Simulation summary

Q: What does r2SCAN+rVV10 give for UBaP<sub>2</sub>S<sub>8</sub> (#135) (at 300 K)?
A: The phonon thermal conductivity in the a direction inside one 100 nm grain is 0.86 W/m·K, the κ<sub>L</sub> ∥ b (within one 100 nm grain) is 0.86 W/m·K and the c-axis lattice thermal conductivity of a single 100 nm grain is 1.4 W/m·K.